DFT results

## Zr4N3 (P63/mmc)
PBEsol results
mass per unit volume: 7.08 g/cm3
energy relative to the most stable decomposition products: 111 meV atom⁻¹
density of states at the Fermi energy: 0.51 per eV per atom

## Co₄ZnGa₃ (P4/mmm, no. 123), (110) slab, t_film = 10.0 Å
PBEsol results
vacuum work function: 4.94 eV

## YAuSe₂ (Pmn2₁, no. 31)
r²SCAN and r²SCAN+rVV10 results
remark: signs depend on the cell's orientation
r23: -2.81 pm/V
r42: -2.03 pm/V
r13: -1.61 pm/V
r33: -1.40 pm/V
r51: -1.13 pm/V

## La8NiAl2 (C2/m)
r²SCAN results
R at λ = 450 nm: 63 %
R at λ = 550 nm: 63 %
R at λ = 633 nm: 63 %
R at λ = 650 nm: 63 %

## I41/amd MoB(001) on C2/m TaSb2(001)
r²SCAN+rVV10 results
work of separation: 3.34 J/m²
minimum distance across the interface d_min: 2.21 Å
ΔΦ (MoB relative to TaSb₂): 0.96 eV

## La₃Ni₂N₆ (I4/mmm, no. 139)
r²SCAN results
mass per unit volume: 7.005 g/cm3
mean nearest-neighbour distance: 2.064 Å
unit-cell parameter a: 3.810 Å
lattice parameter c: 20.18 Å
mean distance d_avg of the 5 nearest atoms from the Ni site: 1.921 Å

## Cd₂Hg₂SeS₃ (C2, no. 5)
r²SCAN results
heat of formation: -0.52 eV per atom

## Tl₃Nd₃NpS₈ (R3̄m, no. 166)
r²SCAN+rVV10 results
in-plane (ab) electron effective mass: 2.8 mₑ